Simulation summary

CuZn11Mo12O48 in P1 / r²SCAN shifted to the HSE06 gap / static index of refraction (electronic only) 1.90 / ion-clamped dielectric constant 3.60 / n(589 nm) 1.93 / long-wavelength Δn 0.023 / birefringence Δn at 589 nm 0.024 / Abbe number V_d 40
CaMg6Al in Amm2 / r²SCAN / interband imaginary permittivity ε″ at 3 eV 4.6 / interband imaginary permittivity ε″ at 5 eV 1.5
I41md NbAs(103) on R-3m KNdS2(10-14) / r²SCAN+rVV10 / closest atomic contact across the interface 2.68 angstrom / interface dipole 1.58 eV
PtIrMo in Imm2, No. 44 / r²SCAN / average imaginary part of the interband relative permittivity (800–2500 nm) 43
Bi₂SrSe₄ in R3̄m, No. 166, T/K = 600 / r²SCAN+rVV10 / lattice thermal conductivity (k_L) 1.1 W m⁻¹ K⁻¹ / phonon thermal conductivity of the isotopically pure crystal 1.1 W m⁻¹ K⁻¹ / κ_lat (grain size 100 nm) 0.95 W m⁻¹ K⁻¹ / lattice heat diffusivity 0.82 mm²/s / ρc_v 1.39 MJ/(m³ K) / mode-heat-capacity-weighted average anharmonic linewidth as a percentage of frequency 6.0
Zn₃Rh₂Ni in P4/mmm, No. 123 / PBEsol / resistivity–mean free path product in the basal plane 8.901 10⁻¹⁶ Ω m² / ρλ along the c-axis 13.58 10⁻¹⁶ Ω m² / ν (Hill average) 0.318 / polycrystalline longitudinal sound velocity 5.399 km s⁻¹ / isotropic aggregate V_S 2.788 km s⁻¹ / Debye temperature Θ_D from the average sound velocity 399.4 K
PtRuTiHfSb₂ in Cc, No. 9 / PBEsol (remark: doubtful) / average electron effective mass 0.71 m_e
FeP₂(010) deposited on Na₂PtO₂(011) / r²SCAN+rVV10 with HSE06 band edges / valence band offset (film relative to the substrate) -0.54 eV / conduction band offset (film relative to the substrate) -2.11 eV
WTi₇N₈ in Fm3̄m, No. 225, (110)-oriented surface, Ti₃WN₄-terminated, with Ti₄N₄ beneath and, on the other side, Ti₄N₄-terminated, with Ti₃WN₄ beneath / r²SCAN / surface energy averaged over both terminations 2.79 J/m^2 / azimuthally averaged mean surface stress (tensile > 0) 1.2 N/m
In₂GeS₄ in Pnma, No. 62, As substituting for Ge, at the chemical potential limit most favorable to the defect / r²SCAN with HSE06 band edges / formation energy at the VBM for charge state +1 0.21 eV / formation energy at the VBM for charge state 0 1.37 eV / formation energy at the VBM for charge state -1 2.75 eV
AlRuFeV in F4̄3m, No. 216, T/K = 300 / r²SCAN / Λ_median of heat-carrying phonons 71 nm / median group velocity of heat-carrying phonons 3.8 km s⁻¹ / median lifetime of heat-carrying phonons 18 ps
Al₂CS in I4̄2d, No. 122, holes / r²SCAN with spin–orbit coupling / thermoelectric power at 600 K and a carrier density of 1e+18 cm⁻³ 741 μV K⁻¹ / thermoelectric power at 600 K and a carrier density of 1e+19 cm⁻³ 543 μV K⁻¹ / thermoelectric power at 600 K and a carrier density of 1e+20 cm⁻³ 347 μV K⁻¹ / thermoelectric power at 600 K and a carrier density of 1e+21 cm⁻³ 171 μV K⁻¹
SnAg₂MgTe₄ in I4̄, No. 82, -2.4% uniaxial deformation along [100] / r²SCAN / lowest optical-branch frequency at the BZ center (negative for an imaginary mode) 27.56 1/cm
rock-salt LaSb in Fm-3m, holes / HSE06 with spin–orbit coupling / thermoelectric power at 600 K and a carrier density of 1e+18 cm⁻³ -20 μV K⁻¹ / thermoelectric power at 600 K and a carrier density of 1e+19 cm⁻³ -20 μV K⁻¹ / thermoelectric power at 600 K and a carrier density of 1e+20 cm⁻³ -14 μV K⁻¹ / thermoelectric power at 600 K and a carrier density of 1e+21 cm⁻³ 51 μV K⁻¹
InTl₂Sc₃Se₆ in C2/m, No. 12 / r²SCAN+rVV10 / volume 25.4 Å³/atom
HfO₂ (hafnium oxide) in Pbca, No. 61, (211)-oriented surface / r²SCAN / surface ionisation energy 6.92 eV